YZrCu2 [Fm-3m]
functional: HISS
remark: doubtful; another spin order may be lower
net moment: 1.63 μB/formula unit

K3MnBr5 [P63/mcm]
functional: r2SCAN+U+rVV10
net moment: 0.00 μB per formula unit

KMgI3 [R-3]
functional: r2SCAN+rVV10
total spin moment per formula unit: 0.00 μB

Ta3Nb3Ga2 [R32, #155]
functional: r²SCAN
magnetic moment: 0.00 μB/formula unit

Ba2(CN2)Cl2 [C2/m, #12]
functional: HSE
magnetic moment: 0.00 μB per formula unit

TiMnAu4 [C2/m, #12]
functional: DFT-LDA
remark: another spin order may be lower
net magnetic moment per formula unit: 4.23 μB

NaSrAgC4 [Cmcm]
functional: r²SCAN
total magnetic moment per formula unit: 0.00 μB

Co2PdPtNi5 [Cm]
functional: BLYP
remark: another spin order may be lower
total spin moment: 7.41 μB/formula unit

Sc2GeSe4 [R-3m, #166]
functional: r2SCAN+D4
net magnetic moment: 0.00 μB/formula unit

MoFeSb [F-43m]
functional: r²SCAN
net moment: 0.94 μB per formula unit

Nb4CoP [P4/mcc, #124]
functional: GGA-PBE
total spin moment per formula unit: 0.00 μB

Zr5Pb3B [P6_3/mcm, #193]
functional: r²SCAN
net moment per formula unit: 0.00 μB

CoTaTe2 [P2_1/c, #14]
functional: r2SCAN+rVV10
magnetic moment per formula unit: 0.00 μB

CsAgCo2Cl8 [P1, #1]
functional: r2SCAN+U+rVV10
net moment: 0.00 μB/formula unit

YZrBi [P4/nmm, #129]
functional: r2SCAN+rVV10
magnetic moment: 0.5 μB/formula unit

SmLa2O4Br [P4/mmm, #123]
functional: r²SCAN
remark: another spin order may be lower
net moment: 5.00 μB per formula unit

Ni2In2O5 [Cmc2_1, #36]
functional: r²SCAN
remark: another spin order may be lower
magnetic moment per formula unit: 4.02 μB

FeSn (iron monostannide) [P6/mmm, #191]
functional: TM
net moment per formula unit: 1.91 μB

Ca7Ga16CrSe16S16 [P2]
functional: r2SCANh
remark: the magnetic order is undecided
magnetic moment: 4.00 μB per formula unit

CaMg14VO16 [P4/mmm]
functional: r2SCAN+U
net moment per formula unit: 0.00 μB

Mo2ReAsTe3 [P-1, #2]
functional: r²SCAN
total magnetic moment: 0.00 μB per formula unit

KBaFe2Cl8 [P-1, #2]
functional: r2SCAN+U+rVV10
net magnetic moment: 9.0 μB per formula unit

Ba4Ni2In2O9 [Fmmm]
functional: PBE+U
net moment: 0.00 μB/formula unit

FeBr2 (iron dibromide) [P-3m1, #164]
functional: B3LYP
remark: it relaxed far from the starting structure; in its own antiferromagnetic order
net magnetic moment: 0.00 μB/formula unit

NiCr2Se4 [Fd-3m]
functional: GGA-PBEsol
remark: doubtful
magnetic moment: 4.41 μB per formula unit

In3As4F9 [R-3m, #166]
functional: r2SCAN+rVV10
magnetic moment: 0.00 μB per formula unit

Cr3Ag4CuO8 [P2, #3]
functional: r²SCAN
remark: another spin order may be lower
total magnetic moment per formula unit: 1.18 μB

Cr2N [P-31m]
functional: AM05
net magnetic moment: 0.00 μB/formula unit

LiAlCr4S8 [F-43m]
functional: GGA-PBE
remark: other calculations of this phase find no net moment
net magnetic moment: 12.00 μB per formula unit

TiNiIrSn [I-4m2, #119]
functional: AM05
remark: another spin order may be lower
total magnetic moment: 0.86 μB/formula unit

NiFe [Pm-3m]
functional: mBEEF
magnetic moment: 3.77 μB per formula unit

Y2Mg3Rh8Bi3 [P4/mmm, #123]
functional: r²SCAN
total spin moment per formula unit: 0.00 μB